Calculations on a W₂C(101) [Pbcn]/Ge(111) [Fd3̄m] stack with r²SCAN+rVV10 yield a shortest interatomic distance across the interface of 2.50 angstrom and an interface dipole Δ of -0.37 eV.
Calculations on a (0001)-oriented surface of hexagonal Ti₂Ge [P6̄2m] (terminated by Ti₃Ge₂ over Ti₃Ge) with r2SCAN yield a WF of 3.8 eV.